triclinic SrCa16Cu31O63F [P1] | r²SCAN+U | enthalpy of formation: -1.5 eV per atom
orthorhombic YbBr2 (ytterbium(II) bromide) [Pnnm] | r²SCAN+rVV10 | Vzz(Yb): -1.76 ×10²¹ V/m² | ηQ(Yb): 0.49 | Vzz(Br): -10.5 ×10²¹ V/m² | ηQ(Br): 0.57 | unsigned quadrupole coupling constant (QCC) of Br: 78.1 MHz | highest-frequency Br NQR line: 41.1 MHz
orthorhombic Sr2Fe3O5 [Cmmm], spins alternating (100) planes | DFT (r2SCAN) | calculated energy gap: 0.0 eV
orthorhombic Ta4CuAu2 [Cmmm] | EAM (force field) | cell volume per atom: 18 Å³/atom
V12RhSi3 [Pmmm] | DFT (r2SCAN) | imaginary dielectric function ε2 (interband only) at 0.5 eV: 125 | imaginary dielectric function ε2 (interband only) at 0.75 eV: 70 | imaginary dielectric function ε2 (interband only) at 1 eV: 62 | imaginary dielectric function ε2 (interband only) at 1.25 eV: 50 | imaginary dielectric function ε2 (interband only) at 1.5 eV: 47 | imaginary dielectric function ε2 (interband only) at 2 eV: 31
V6Mn5Ga [Immm] | DFT (r2SCAN) | product of resistivity and electron mean free path along the least favourable axis: 19.8 ×10⁻¹⁶ Ω m² | charge-current spin polarization Pj: -56 %
Sr2CdGeN [P21/m], -3% biaxial strain in the (001) plane | hybrid DFT (HSE06) | cell volume per atom: 24 Å³/atom
tetragonal SrPt2Al2 [I4/mmm] | DFT (r2SCAN) | shear modulus: 34.5 GPa | modulus of elasticity: 92.5 GPa | transverse contraction ratio: 0.34 | ρ: 8.91 g/cm3 | hydrostatic bulk modulus: 96.8 GPa | elastic anisotropy index Aᵁ: 0.24
orthorhombic Sc6MgZn5 [Immm] | DFT (r2SCAN) | Vzz(Mg): -0.23 ×10²¹ V/m² | ηQ(Mg): 0.16 | unsigned quadrupole coupling constant (QCC) of Mg: 1.09 MHz | highest-frequency Mg NQR line: 0.324 MHz
rhombohedral AgVBr6 [R-3] | r²SCAN+rVV10 | energy above hull (E_hull): 40 meV atom⁻¹ | E_coh: 2.78 eV per atom | ρ: 5.10 g/cm3
monoclinic PtHfIrO6 [P21/c] | DFT (r2SCAN) | cell volume per atom: 11 Å³/atom
film of NaCl(100) on Pb2OClF(010) | r²SCAN+rVV10 | work of separation per unit area: 0.274 J m⁻² | minimum distance across the interface d_min: 2.67 Å | interface dipole: -0.357 eV
cubic Ti3SnO [Pm-3m] | DFT (PBEsol) | K0: 155 GPa
AgBC4N4 [P-43m] | hybrid DFT (HSE06) | calculated Eg^dir: 6.09 eV | bandgap calculated with spin–orbit coupling (SOC): 5.83 eV | calculated direct band gap with SOC: 5.91 eV
hexagonal Ti3Al (trititanium aluminide) [P63/mmc] | DFT (r2SCAN) | net magnetic moment μ: 0.0 μB per atom
α-quartz silica, defect pair of the oxygen vacancy and a carbon atom occupying an oxygen lattice site | PBE0 (remark: the host may rearrange around C_O–v_O(+4); C_O–v_O(+4) may not be converged) | metastable ε(4+/3+) − Ev: 0.94 eV
orthorhombic BaMg3 [Cmcm] | DFT (r2SCAN) | average atomic basin volume of barium from Bader analysis: 33.7 Å^3 | average atomic basin volume of magnesium from Bader analysis: 32.2 Å^3
cubic Ti3Fe [Fm-3m] | DFT (r2SCAN) | cell volume per atom: 16 Å³/atom
PbP7 [P21/c] | DFT (r2SCAN) | electron effective mass in a direction tilted 6 degrees from the a axis: 0.40 m₀ | conduction-band effective mass along b: 1.1 m₀ | effective mass of electrons at an angle of 6° to the normal of the ab plane: 1.3 m₀
cubic mercury telluride [F-43m] | r²SCAN0 | K0: 45 GPa; vs measured: bulk modulus = 42.3 GPa (zincblende)
Sc5CBi2Sb [P4/mmm] | DFT (r2SCAN) | Vzz(C): 0.97 ×10²¹ V/m² | ηQ(C): 0.00 | Vzz(Bi): -6.01 ×10²¹ V/m² | ηQ(Bi): 0.00 | unsigned quadrupole coupling constant (QCC) of Bi: 61.3 MHz | highest-frequency Bi NQR line: 10.2 MHz
monoclinic C6H2BrClI2 [P21] | r²SCAN+rVV10 | energy above hull (E_hull): 288 meV atom⁻¹ | E_coh: 4.58 eV per atom | ρ: 3.28 g/cm3 | formation enthalpy with spin-orbit coupling: 0.140 eV per atom
tetragonal ordered ScMg0.5Zn0.5 [P4/mmm] | DFT (r2SCAN) | average atomic basin volume of scandium from Bader analysis: 14.9 Å^3 | average atomic basin volume of magnesium from Bader analysis: 24.0 Å^3 | average atomic basin volume of zinc from Bader analysis: 29.8 Å^3
triclinic ordered LiIn0.5Al0.5SSe [P1] | DFT (r2SCAN) | lowest optical phonon frequency at Γ (imaginary shown as negative): 84.04 cm^-1